We ran r²SCAN on ZnSbAs (space group P41212) and found that its V/N is 27.2 Å³ per atom.

When monoclinic ordered Mg0.6Cd0.4O (space group C2/m) is calculated with r²SCAN, the V/N is 10.9 Å³ per atom.

We ran r²SCAN+rVV10 on BaSrTi2O6(110) [perovskite (100)] with a SrSnO3(010) overlayer and found that its work per unit area to separate the interface into two free surfaces is 2.99 J/m², its minimum distance across the interface d_min is 1.94 angstrom and its interface dipole barrier is -2.64 eV.

When Sn2Te3 (space group Pnma) is calculated with r²SCAN+rVV10, the bulk modulus B_0 is 21 GPa.